According to r2SCAN shifted to the HSE06 gap, KP4N7 (space group Pnma) has a refractive index along the a axis at 589 nm of 1.96, a refractive index for 589 nm light polarised parallel to the b-axis of 1.99 and an index of refraction for c-polarized light (589 nm) of 1.95.
At the r2SCAN+rVV10 level, C13H16AgBrN2 (space group P-1) shows a splitting of the top two valence bands of 0.44 eV.